| formula | space group | method | remark | result |
|---|---|---|---|---|
| Cd$_4$TeSe$_3$ | No. 121 | r²SCAN | - | total spin moment 0.00 μB/formula unit |
| manganese copper nitride (Mn$_3$CuN) | No. 166 | GGA-PBE | not the ground state | net magnetic moment 5.00 μB/formula unit |
| Be$_8$WGe$_7$As$_{16}$ | No. 82 | r²SCAN | the magnetic order is undecided | total magnetic moment 2.00 μB/formula unit |
| Mo$_2$ZnCuO$_8$ | No. 1 | r²SCAN+U | the magnetic order is undecided | total magnetic moment 1.00 μB/formula unit |
| La$_2$Ba$_3$Sb$_4$ | No. 15 | r²SCAN | - | magnetic moment 0.00 μB per formula unit |
| magnesium sulfate (MgSO$_4$) | No. 121 | HSE | - | net magnetic moment 0.00 μB/formula unit |
| Ge$_2$O$_3$ | No. 148 | r²SCAN+rVV10 | - | total magnetic moment 0.00 μB/formula unit |
| Au$_4$Hf | No. 62 | r²SCAN | - | magnetic moment per formula unit 0.00 μB |
| Bi2(TeO3)2IBr | P21/c | HSE | - | net magnetic moment per formula unit 0.00 μB |
| Co$_5$C$_8$ | No. 216 | optB88-vdW | - | net moment 0.00 μB/formula unit |
| SnAlO$_2$ | No. 139 | r²SCAN+rVV10 | - | magnetic moment per formula unit 0.00 μB |
| Zn$_2$CuPd | No. 123 | r²SCAN | - | magnetic moment 0.00 μB/formula unit |